First-principles data

crystal & space group & system & method & remark & result \\
\hline
Sr3NiRhO6 & R-3c & - & r2SCAN+U & - & E_hull 3 meV per atom; calculated density 5.89 g/cm3 \\
FeNi6Cu & P4/mmm & - & DFT (r2SCAN) & - & unscreened Drude plasma energy 6.29 eV; minimum unscreened plasma energy over polarizations 6.12 eV; −ε_1/ε_2 at 633 nm 0.60; solar-weighted absorptance of an optically thick sample 29 %; visible light transmission (VLT) through a 10 nm film 18 %; width of the hyperbolic region 0.00 eV \\
VBr3 & P-1 & calculated at 300 K & r2SCAN+U+rVV10 & - & median phonon group velocity (heat-carrying modes, κ_max direction) 1.5 km/s; median phonon lifetime (heat-carrying modes, κ_max direction) 8.6 ps \\
AgIn3Sb2Te2 & P-4m2 & - & DFT (r2SCAN) & - & atomic volume 34.7 Å³ per atom \\
LaV3O9 & P21/m & - & DFT (r2SCAN) & - & calculated band gap 2.93 eV \\
BaO3 & Aea2 & - & DFT (r2SCAN) & - & calculated minimum direct band gap 2.990 eV \\
I-42d AgInSe2(110) on Fm-3m SrCl2(110) & - & - & r2SCAN+rVV10 & - & work of separation W_sep 0.37 J m-2; minimum interfacial distance 2.47 angstrom; interfacial dipole shift 1.31 eV \\
NiSbAs & P213 & - & DFT (r2SCAN) & - & bulk modulus B_0 111 GPa \\
Mg2HfO4 & C2/m & - & DFT (r2SCAN) & - & mean interatomic distance between magnesium and its 4 nearest neighbouring atoms 1.985 angstrom \\
amorphous Mo58Ti16Al14Nb12 & - & - & DFT (r2SCAN) & a learned potential made the glass; some cells are partly ordered & mass density (ρ) 7.95 g/cm3 \\
CuPt2S4 & P2/m & N_S defect, 4o site at fractional coordinates 0.28, 0.27, 0.23, growth conditions minimizing the defect's formation energy & r2SCAN with HSE06 band edges & - & formation energy for E_F in the middle of the band gap 3.77 eV \\
Nb5Te4 (100)/CeO2 (110) interface & - & - & r2SCAN+rVV10 with HSE06 band edges & this method failed a lab check: a barrier's change between two metals on one substrate & electron barrier height 0.755 eV; hole barrier height 2.72 eV \\
high-temperature Y(BH4)3 & - & v_H defect & DD-RSH-CAM & - & E(+/0) - E_VBM 5.48 eV; E_CBM - E(+/0) 2.69 eV; E(0/−) - E_VBM 6.86 eV; E_CBM - E(0/−) 1.30 eV \\
LaMg5Ag4 & P4/mmm & - & DFT (r2SCAN) & - & heat of formation -0.18 eV atom⁻¹ \\
ScMnFe4 & F-43m & Ru_Fe defect, site fraction 1/16 & PET-OMat-S (machine-learned potential) & - & substitutional energy -0.01 eV \\
Ba3Pt2Zn3 & Cmcm & - & DFT (r2SCAN) & - & reflectance (λ = 450 nm) 38 %; reflectance (λ = 550 nm) 52 %; reflectance (λ = 633 nm) 60 %; reflectance (λ = 650 nm) 59 % \\